hybrid DFT (HSE06) predicts that the strontium indium phosphide SrIn2P2 in P63/mmc has a lattice thermal conductivity along a at 300 K by the Boltzmann equation in HSE06 of 7.70 W/(m K), a lattice thermal conductivity along b at 300 K by the Boltzmann equation in HSE06 of 7.70 W/(m K), a lattice thermal conductivity along c at 300 K by the Boltzmann equation in HSE06 of 5.23 W/(m K), a free path beyond which half of the heat is carried at 300 K by the Boltzmann equation in HSE06 of 56.5 nm, a mean lattice thermal conductivity with one isotope of each element at 300 K by the Boltzmann equation in HSE06 of 6.91 W/(m K) and a share of the heat-carrying phonons' scattering that is by four-phonon collisions at 300 K by the Boltzmann equation in HSE06 of 6.9 %.